Simulation summary

r²SCAN+rVV10 gives CsEuBi (P4/nmm, no. 129) a Eu-site μ_spin magnitude (incl. SOC) of 6.91 Bohr magnetons and a net spin magnetisation including spin-orbit coupling of 6.99 μB per formula unit.

r2SCAN meta-GGA predicts that CuIrO4 (Cmmm, no. 65) has a Cu-site μ_spin magnitude (incl. SOC) of 0.67 Bohr magnetons and an Ir-site μ_spin magnitude (incl. SOC) of 0.38 Bohr magnetons.

r2SCAN meta-GGA predicts that Sr2CdPtO6 (P21/c, no. 14) has a Pt-site μ_spin magnitude (incl. SOC) of 0.47 Bohr magnetons, an O-site μ_spin magnitude (incl. SOC) of 0.14 Bohr magnetons and a net spin magnetisation including spin-orbit coupling of 1.55 μB per formula unit.

r2SCAN meta-GGA gives La2CoIr3Si4 (P-4m2, no. 115) a Co-site μ_spin magnitude (incl. SOC) of 1.04 Bohr magnetons.

r2SCAN meta-GGA gives MoCrIr6 (P-6m2, no. 187) a Cr-site μ_spin magnitude (incl. SOC) of 2.28 Bohr magnetons, an Ir-site μ_spin magnitude (incl. SOC) of 0.15 Bohr magnetons and a net spin magnetisation including spin-orbit coupling of 1.44 μB per formula unit.

r2SCAN meta-GGA gives Ta2Fe3Rh (P63/mmc, no. 194) a Fe-site μ_spin magnitude (incl. SOC) of 2.59 Bohr magnetons.

r²SCAN+U gives MnSc2UO8 (Cmmm, no. 65) a Mn-site μ_spin magnitude (incl. SOC) of 2.62 Bohr magnetons.

r2SCAN meta-GGA predicts that Li3Y2USe6 (C2/m) has a U-site μ_spin magnitude (incl. SOC) of 2.49 Bohr magnetons and a net spin magnetisation including spin-orbit coupling of 2.89 μB per formula unit.

r²SCAN+rVV10 predicts that MnSb4S7 (C2/m) has a Mn-site μ_spin magnitude (incl. SOC) of 4.25 Bohr magnetons.

r²SCAN+U predicts that RaCuSi2O6 (I4/mmm, no. 139) has a Cu-site μ_spin magnitude (incl. SOC) of 0.70 Bohr magnetons.

r²SCAN+rVV10 predicts that CrSbS3 (Pnma) has a Cr-site μ_spin magnitude (incl. SOC) of 2.74 Bohr magnetons and a net spin magnetisation including spin-orbit coupling of 3.00 μB per formula unit.

r²SCAN+rVV10 predicts that Tl4Ce3MnS8 (R-3m, no. 166) has a Ce-site μ_spin magnitude (incl. SOC) of 0.70 Bohr magnetons and a Mn-site μ_spin magnitude (incl. SOC) of 4.44 Bohr magnetons.

r2SCAN meta-GGA gives Sr10Cu5W2Mo3O30 (P-1, no. 2) a Cu-site μ_spin magnitude (incl. SOC) of 0.67 Bohr magnetons.

r²SCAN+rVV10 predicts that MnSbO (P4/nmm, no. 129) has a Mn-site μ_spin magnitude (incl. SOC) of 3.70 Bohr magnetons.

r²SCAN+rVV10 gives InNpI4 (C2/c) a Np-site μ_spin magnitude (incl. SOC) of 3.71 Bohr magnetons and a net spin magnetisation including spin-orbit coupling of 3.89 μB per formula unit.

r²SCAN+U predicts that SnNbMoO6 (P42nm, no. 102) has a Mo-site μ_spin magnitude (incl. SOC) of 1.74 Bohr magnetons.

r²SCAN+rVV10 predicts that Cs3SrPu2Br9 (P-3m1, no. 164) has a Pu-site μ_spin magnitude (incl. SOC) of 5.29 Bohr magnetons and a net spin magnetisation including spin-orbit coupling of 11.67 μB per formula unit.

r2SCAN meta-GGA predicts that K5OsO6 (C2/m) has an Os-site μ_spin magnitude (incl. SOC) of 0.35 Bohr magnetons.

r²SCAN+rVV10 predicts that LiPuSnCl6 (P-31c, no. 163) has a Pu-site μ_spin magnitude (incl. SOC) of 4.54 Bohr magnetons and a net spin magnetisation including spin-orbit coupling of 4.86 μB per formula unit.

r2SCAN meta-GGA gives TiFeIrGa (F-43m) a Fe-site μ_spin magnitude (incl. SOC) of 0.83 Bohr magnetons.

r²SCAN+U gives CuRhTeO6 (C2/c, no. 15) a Cu-site μ_spin magnitude (incl. SOC) of 0.74 Bohr magnetons, a Rh-site μ_spin magnitude (incl. SOC) of 0.45 Bohr magnetons and a net spin magnetisation including spin-orbit coupling of 1.98 μB per formula unit.

r2SCAN meta-GGA gives Bi6IrO12 (R-3, no. 148) an Ir-site μ_spin magnitude (incl. SOC) of 0.90 Bohr magnetons.

r²SCAN+U+rVV10 predicts that BiCrBr6 (C2, no. 5) has a Cr-site μ_spin magnitude (incl. SOC) of 2.90 Bohr magnetons and a net spin magnetisation including spin-orbit coupling of 3.00 μB per formula unit.

r2SCAN meta-GGA gives Hf2MnCo6 (Fmmm, no. 69) a Hf-site μ_spin magnitude (incl. SOC) of 0.31 Bohr magnetons, a Mn-site μ_spin magnitude (incl. SOC) of 2.92 Bohr magnetons and a net spin magnetisation including spin-orbit coupling of 11.22 μB per formula unit.